Computed values

We ran PW91 on Si$_{3}$C (100) in #31 (film 8.4 angstroms in thickness) (remark: doubtful: it includes the strain energy of another functional's geometry) and found that its surface energy σ is 1.2 J m⁻².

When the (101) surface plane of barium calcium silicide BaCaSi in #62 is calculated with DFT (PBE), the surface energy σ is 0.5 J m⁻².

We ran MACE-MPA-0 (machine-learned potential) on Li$_{2}$HCl (10$\bar{1}$0) in #166 (film 6.7 angstroms in thickness) and found that its surface energy σ is 0.4 J m⁻².

When Ca$_{3}$La$_{8}$N$_{9}$H$_{2}$ (100) in #12 is calculated with r2SCAN+rVV10, the surface energy σ is 0.9 J m⁻².

We ran DFT (PBE) on SnSiO$_{4}$ (110) in #20 (film 10.5 angstroms in thickness) and found that its surface energy σ is 0.5 J m⁻².

We ran PET-OMat-S+D3(BJ) (machine-learned potential) on the (100) surface plane of cadmium mercury sulfide CdHgS$_{2}$ in #29 (film 7.2 angstroms in thickness) and found that its surface energy σ is 0.4 J m⁻².

When intermetallic LaCu$_{2}$ (0001) in #191 is calculated with DFT (PBE), the surface energy σ is 1.0 J m⁻².

We ran r2SCAN+rVV10 on intermetallic NiAgCu$_{2}$ (100) in #119 (film 7.4 angstroms in thickness) (remark: doubtful: it includes the strain energy of another functional's geometry) and found that its surface energy σ is 1.8 J m⁻².

When the (001) surface plane of cesium rhenium ruthenium phosphide CsReRuP$_{2}$ in #119 is calculated with DFT (PBE), the surface energy σ is 0.3 J m⁻².

When the (310) surface of LiPt in Pm-3m is calculated with DFT (PBE), the surface energy σ is 1.2 J m⁻².

When NaCl-type GdSb (001) (film 15.3 angstroms in thickness) is calculated with DFT-LDA, the surface energy σ is 0.7 J m⁻².

When In$_{5}$P$_{3}$As$_{2}$ (11$\bar{2}$0) in #160 (film 4.3 angstroms in thickness) is calculated with r2SCAN meta-GGA (remark: doubtful: it includes the strain energy of another functional's geometry), the surface energy σ is 0.5 J m⁻².